First-principles data

At the r2SCAN+rVV10 level, ordered W$_{0.75}$Mo$_{0.25}$Te$_2$ (space group P$\bar{6}$m2) shows an average volume per atom of 26 A^3/atom.